Calculated properties

## Cs4AuBr3 in Cmmm
PET-OMAD-S (machine-learned potential) results
unit cell volume: 737.5 Å³
number of formula units Z: 2

## CoVO3 in Cmcm
HISS results
unit cell volume: 278.2 Å³
number of formula units Z: 4

## Al₇BN₈ in P3m1
MACE-MPA-0 (machine-learned potential) results
unit cell volume (16 atoms): 160.0 Å³

## chalcopyrite AuInSe₂
PBEsol results
unit cell volume: 433.8 Å³
number of atoms in the cell: 16
volume per atom: 27.11 Å³